Q: What does r2SCAN+U give for Ba2V(BO3)2 (No. 12) (temp. 600 K)?
A: The phonon thermal conductivity in the a direction inside one 100 nm grain is 1.8 W/mK, the intragrain lattice thermal conductivity along b for a grain size of 100 nm is 1.5 W/mK and the intragranular κ_lat along the c axis (grain size 100 nm) is 1.0 W/mK.